At the hybrid DFT (HSE06) level, Ag₃Br₆ClI₂ (C2/m, #12) shows a cell volume of 795.1 Å³, a number of atoms in the cell of 24 and a volume per atom of 33.13 Å³.